Computed values

Within r2SCAN meta-GGA, orthorhombic Sc4IrGa3 (#25) is found to have a hull distance of 38 meV atom⁻¹, a crystal binding energy relative to isolated atoms of 4.72 eV atom⁻¹, a total DOS at the Fermi energy of 0.63 per eV per atom, a bare electronic specific heat coefficient γ of 11.92 mJ/(mol K²), a crystal density of 6.33 g/cm³ and an E_form (SOC) of -0.752 eV atom⁻¹.